Formula & Method & Remark & Result \\
\hline
tungsten(110) on top of magnesium fluoride (110) & r²SCAN+rVV10 & this method failed a lab check: a work of adhesion's change between two substrates & work of separation W$_{sep}$ 0.73 J m⁻²; work of adhesion (lesser of the work of separation and twice the metal surface energy) 0.73 J m⁻²; angle of contact 145 ° \\
antiperovskite K$_{3}$OI(100)/tetragonal Rb$_{2}$HgO$_{2}$(110) & r²SCAN+rVV10 & - & work of separation W$_{sep}$ 0.46 J m⁻²; minimum distance across the interface d$_{min}$ 2.84 Å; interface dipole potential step ΔV 0.12 eV \\
cubic yttrium oxide (110)/tetragonal CdZnTe$_{2}$(100) [zincblende (110)], fit 2 & r²SCAN+rVV10 & - & work of separation W$_{sep}$ 0.522 J m⁻²; minimum distance across the interface d$_{min}$ 2.20 Å; interface dipole potential step ΔV -1.37 eV \\
orthorhombic Gd$_{3}$GaO$_{6}$(110)/monoclinic Bi$_{2}$Se$_{3}$O$_{10}$(100) & r²SCAN+rVV10 & - & work of separation W$_{sep}$ 0.67 J m⁻²; minimum distance across the interface d$_{min}$ 1.79 Å; interface dipole potential step ΔV -1.12 eV \\
trigonal magnesium bromide (0001)/cubic rubidium sulfide (111) & r²SCAN+rVV10 & - & work of separation W$_{sep}$ 0.149 J m⁻²; minimum distance across the interface d$_{min}$ 3.50 Å; interface dipole potential step ΔV 0.205 eV \\
Pmmn Ag3Sn(100) on P63/mmc Ru(0001), fit 2 & r²SCAN+rVV10 & - & work of separation W$_{sep}$ 3.03 J m⁻²; minimum distance across the interface d$_{min}$ 2.66 Å; contact potential difference (CPD) -0.601 eV \\
cubic RbHgF$_{3}$(100)/cubic magnesium sulfide (100) & r²SCAN+rVV10 & - & work of separation W$_{sep}$ 1.62 J m⁻²; minimum distance across the interface d$_{min}$ 1.90 Å; interface dipole potential step ΔV -0.426 eV \\
monoclinic niobium ditelluride (20$\bar{1}$)/cubic zinc sulfide (100) & r²SCAN+rVV10 & this method failed a lab check: work of separation & work of separation W$_{sep}$ 0.33 J m⁻² \\
rhombohedral lithium cobalt oxide (10$\bar{1}$4)/cubic zinc sulfide (110) & r²SCAN+rVV10 & - & work of separation W$_{sep}$ 0.57 J m⁻²; minimum distance across the interface d$_{min}$ 2.01 Å; interface dipole potential step ΔV -0.60 eV \\
rhombohedral LaCuO$_{3}$(01$\bar{1}$2)/hexagonal zinc oxide (11$\bar{2}$0) & r²SCAN+rVV10 & this method failed a lab check: work of separation & work of separation W$_{sep}$ 2.48 J m⁻² \\
cubic beryllium selenide (100)/defect chalcopyrite zinc indium selenide (100) & r²SCAN+rVV10 & - & work of separation W$_{sep}$ 1.08 J m⁻²; minimum distance across the interface d$_{min}$ 2.15 Å; interface dipole potential step ΔV 0.75 eV \\
tetragonal Sr$_{4}$As$_{2}$O(001)/tetragonal tin dioxide (100) & r²SCAN+rVV10 & - & work of separation W$_{sep}$ 1.23 J m⁻²; minimum distance across the interface d$_{min}$ 2.27 Å; interface dipole potential step ΔV -2.85 eV \\